r2SCAN, harmonic gives cubic LaPtSb in No. 216 (element: Pt) a ratio of upper to lower edge energy of the lowest-energy phonon gap with the r2SCAN meta-GGA (taken as 1 if gapless) of 1.08, a r2SCAN zero-point vibrational energy of 18.5 meV atom⁻¹, a S$_{vib}$(298 K, r2SCAN) of 139.8 J/(mol K), a platinum phonon band centre ω$_{av}$ (r2SCAN) of 59 cm⁻¹, a mean force constant of Pt (r2SCAN) of 48 N/m and an RMS displacement of Pt along one axis at 0 K (r2SCAN) of 0.0418 Å.
r2SCAN, harmonic gives hexagonal ScPtAl in No. 189 a ratio of upper to lower edge energy of the lowest-energy phonon gap with the r2SCAN meta-GGA (taken as 1 if gapless) of 1.1, a r2SCAN zero-point vibrational energy of 34.2 meV atom⁻¹ and a S$_{vib}$(298 K, r2SCAN) of 96.6 J/(mol K).